Calculated properties

When tetragonal CaIrSn in No. 129 is calculated with HSE06, the unit cell volume is 138.6 Å³ and the number of formula units Z is 2.
We ran r2SCAN on hexagonal Pt2B in No. 194 and found that its cell volume (6 atoms) is 76.98 Å³.
When tetragonal SrCu2GeS4 in No. 121 is calculated with PBEsol, the unit-cell volume (Z = 2) is 319.0 Å³ and the volume per atom is 19.94 Å³.
When monoclinic BiNiIn2S6 in No. 11 is calculated with r2SCAN+rVV10, the cell volume (20 atoms) is 477.4 Å³ and the volume per atom is 23.87 Å³.